ZrSe2 [R-3m], at 3 GPa
functional: rev-vdW-DF2
mean atomic volume: 24.0 Å³ per atom

CaTi2In4 [I4/mmm]
functional: optB86b-vdW+SOC
N(E) within ~0.2 eV of E_F: 0.929 states/eV per atom

Rb3FeS3 [Cmce]
functional: r2SCAN+rVV10
effective mass of holes in the b direction: 4.5 m₀
hole effective mass along [001]: 14 m₀
hole effective mass along a: 41 m₀

monoclinic InTlNaCl3 [P2_1/m]
functional: HSE06
calculated E_gap: 1.28 eV